Computed values

With TM, we obtain for the (100) surface of MoAl4 [I4/m] (13.1 Å film) a density of states within about 0.2 eV of the Fermi level of 0.508 states/eV per atom. With PBEsol, we obtain for Pd3IrSc4 [P4/mmm, tetragonal] (remark: doubtful) a density of states within about 0.2 eV of the Fermi level of 0.566 states/eV per atom.